Calculated properties

Q: What does r²SCAN give for TiFeAs (P-62m)?
A: The energy above hull is 28 meV/atom, the cohesive energy is 4.75 eV/atom, the states at Fermi level is 0.48 per eV per atom, the unenhanced Sommerfeld coefficient is 3.39 mJ/(mol K²) and the density is 7.11 g/cm³.

Q: What does r2SCAN+rVV10 give for La2SbSe (R-3m, No. 166)?
A: The energy above hull is 3 meV/atom, the cohesive energy is 5.39 eV/atom, the states at Fermi level is 0.43 per eV per atom, the unenhanced Sommerfeld coefficient is 4.04 mJ/(mol K²), the density is 6.33 g/cm³ and the formation energy with spin-orbit coupling is -1.904 eV/atom.

Task: estimate the r²SCAN result for HfPdZn2 (F-43m, No. 216).
Answer: energy above hull 42 meV/atom, cohesive energy 3.79 eV/atom, states at Fermi level 0.37 per eV per atom, unenhanced Sommerfeld coefficient 3.48 mJ/(mol K²), density 10.94 g/cm³ and formation energy with spin-orbit coupling -0.433 eV/atom

Task: estimate the r²SCAN result for Ba4CaHf3O12 (Im-3m, No. 229).
Answer: energy above hull 125 meV/atom, cohesive energy 6.42 eV/atom, states at Fermi level 0.54 per eV per atom, unenhanced Sommerfeld coefficient 25.6 mJ/(mol K²), density 7.19 g/cm³ and formation energy with spin-orbit coupling -3.250 eV/atom

Task: estimate the r²SCAN result for Rh5IrS8 (F-43m, No. 216).
Answer: energy above hull 85 meV/atom, cohesive energy 4.65 eV/atom, states at Fermi level 0.41 per eV per atom, unenhanced Sommerfeld coefficient 13.6 mJ/(mol K²), density 6.80 g/cm³ and formation energy with spin-orbit coupling -0.512 eV/atom

Task: estimate the r2SCAN+U result for Sr3CaFe4O12 (Amm2, No. 38).
Answer: energy above hull 12 meV/atom, states at Fermi level 0.12 per eV per atom, unenhanced Sommerfeld coefficient 5.6 mJ/(mol K²) and density 5.30 g/cm³

Task: estimate the r²SCAN result for V13W3 (Amm2, No. 38).
Answer: energy above hull 15 meV/atom, cohesive energy 5.31 eV/atom, states at Fermi level 1.41 per eV per atom, unenhanced Sommerfeld coefficient 53.3 mJ/(mol K²), density 9.16 g/cm³ and formation energy with spin-orbit coupling -0.021 eV/atom

Q: What does r²SCAN give for Cu3Au-type Mn3Sb?
A: The energy above hull is 57 meV/atom, the cohesive energy is 3.13 eV/atom, the states at Fermi level is 0.75 per eV per atom, the unenhanced Sommerfeld coefficient is 7.08 mJ/(mol K²), the density is 7.31 g/cm³ and the formation energy with spin-orbit coupling is -0.074 eV/atom.